Calculated properties

With DFT-r2SCAN, we obtain for FeCu4Zn5 (space group No. 123) a shortest Cu–Zn distance of 2.56 Å and a shortest Fe–Zn distance of 2.62 Å.
Calculations on RaMnSbF (space group No. 129) with r²SCAN+rVV10 yield a shortest Ra–F distance of 2.72 Å and a shortest Mn–Sb distance of 2.77 Å.
With r²SCAN+rVV10, we obtain for InGeTe3 (space group No. 11) a shortest In–Te distance of 2.75 Å and a shortest Ge–Te distance of 2.80 Å.
Calculations on BiSc6S3 (space group P21/m) with DFT-r2SCAN yield a shortest Sc–S distance of 2.45 Å and a shortest Bi–Sc distance of 3.11 Å.